tetragonal Li2BaTiSe4 in I-42m, #121 by r2SCAN+rVV10 => average partial charge on lithium by Bader partitioning 0.89 e, average partial charge on barium by Bader partitioning 1.47 e, average partial charge on titanium by Bader partitioning 1.71 e, average partial charge on selenium by Bader partitioning -1.24 e
orthorhombic BiIn2WO8 in Cmmm, #65 by r2SCAN => average partial charge on bismuth by Bader partitioning 2.29 e, average partial charge on indium by Bader partitioning 2.04 e, average partial charge on tungsten by Bader partitioning 3.14 e, average partial charge on oxygen by Bader partitioning -1.19 e
triclinic C13H9FO3 in P-1, #2 by r2SCAN+rVV10 => average partial charge on carbon by Bader partitioning 0.23 e, average partial charge on hydrogen by Bader partitioning 0.15 e, average partial charge on oxygen by Bader partitioning -1.23 e, average partial charge on fluorine by Bader partitioning -0.70 e
tetragonal Ba2Pd3AuGa4 in P-4m2, #115 by r2SCAN => average partial charge on barium by Bader partitioning 1.27 e, average partial charge on palladium by Bader partitioning -0.84 e, average partial charge on gold by Bader partitioning -0.90 e, average partial charge on gallium by Bader partitioning 0.22 e
SrCa4La in P4/mmm by r2SCAN => average partial charge on strontium by Bader partitioning 0.75 e
hexagonal Y2Fe3Al14 in P63/mmc, #194 by r2SCAN => average partial charge on yttrium by Bader partitioning 1.54 e, average partial charge on iron by Bader partitioning -4.30 e, average partial charge on aluminum by Bader partitioning 0.70 e
orthorhombic MgI2·H2O in Pnma, #62 by r2SCAN+rVV10 => average partial charge on magnesium by Bader partitioning 1.71 e, average partial charge on oxygen by Bader partitioning -1.32 e, average partial charge on hydrogen by Bader partitioning 0.61 e, average partial charge on iodine by Bader partitioning -0.81 e
tetragonal Fe2Rh3Cu in P4/mmm, #123 by r2SCAN => average partial charge on iron by Bader partitioning 0.71 e, average partial charge on rhodium by Bader partitioning -0.52 e, average partial charge on copper by Bader partitioning 0.15 e
Na2LuF6 in P1 by r2SCAN => average partial charge on sodium by Bader partitioning 0.91 e, average partial charge on lutetium by Bader partitioning 2.37 e, average partial charge on fluorine by Bader partitioning -0.70 e
monoclinic Cs3Ca2PaSe6 in C2/m, #12 by r2SCAN+rVV10 => average partial charge on cesium by Bader partitioning 0.77 e, average partial charge on calcium by Bader partitioning 1.51 e, average partial charge on protactinium by Bader partitioning 2.21 e, average partial charge on selenium by Bader partitioning -1.26 e
orthorhombic Hf3Pt2Si3 in Cmcm, #63 by r2SCAN => average partial charge on hafnium by Bader partitioning 1.54 e, average partial charge on platinum by Bader partitioning -1.79 e, average partial charge on silicon by Bader partitioning -0.34 e
monoclinic BaP4O11 in P21/c, #14 by r2SCAN => average partial charge on barium by Bader partitioning 1.77 e, average partial charge on phosphorus by Bader partitioning 3.87 e, average partial charge on oxygen by Bader partitioning -1.57 e